{"compound": "triclinic Fe2CoPt5Ni4", "space_group": "P1, triclinic", "method": "r2SCAN", "mean nearest-neighbour (NN) distance of cobalt for a coordination number of 12 [Å]": 2.622}